Simulation summary

compound  symmetry  functional  antiferromagnetic ordering temperature [K]  T_ord (mean field) [K]  Curie–Weiss temperature [K]  magnon band width [meV]  fastest spin-wave speed [km/s]  lowest spin-wave speed c_min [km/s]
AcCrSbO6  Cc, No. 9  r²SCAN+U  6.2  9.9  -2.6  3.3  1.2  0.65
SrNi2(AsO4)2·2H2O  C2/m, No. 12  r²SCAN+U  7.5  13  1.4  5.8  1.0  0.33